DFT (r2SCAN) gives LiSrBS₃(001) surface in Pnma (outermost layer 3 S, subsurface SrB) a specific surface energy of 0.34 J m⁻².

DFT (r2SCAN) gives plutonium sesquicarbide(100) surface in I-43d (outermost layer a half-occupied layer of C, subsurface Pu₂C) a specific surface energy of 1.47 J m⁻².

DFT (r2SCAN) gives BaCuSi₂P₃(10-2) surface in P2₁/m (outermost layer BaCu, subsurface Si₂P) a specific surface energy of 0.61 J m⁻².

DFT (PBEsol) predicts that ScNiP(001) surface in Pnma (10.5 Å thick film) has a specific surface energy of 2.18 J m⁻².

PBEsol+D3 gives ordered Mg₀.₅Zn₀.₅S(010) surface in Pmc2₁ (20.3 Å thick film) (remark: doubtful: it includes the strain energy of another functional's geometry) a specific surface energy of 0.81 J m⁻².

DFT (r2SCAN) gives the (112) surface of Sr2ZnWO6 in I4/m (ending in 2 O over O) a specific surface energy of 1.05 J m⁻².

DFT (r2SCAN) predicts that the (116) surface of PbMg3Zn12Te16 in I-4m2 has a specific surface energy of 0.41 J m⁻².

DFT (r2SCAN) gives La₃ScO₆(11-20) surface in R-3 (outermost layer a half-occupied layer of La, subsurface O) a specific surface energy of 1.25 J m⁻².

r2SCAN+rVV10 gives CaB₂C₂(101) surface in I4/mcm a specific surface energy of 1.69 J m⁻².

r2SCAN+rVV10 predicts that Sr₅Pt₉P₇(10-11) surface in P-6 has a specific surface energy of 1.13 J m⁻².

DFT (r2SCAN) gives V₅GaC₂(015) surface in Immm a specific surface energy of 2.82 J m⁻².

DFT (r2SCAN) predicts that CeYbS₃(100) surface in Cmcm (outermost layer CeYbS₃, subsurface CeYbS₃) has a specific surface energy of 1.00 J m⁻².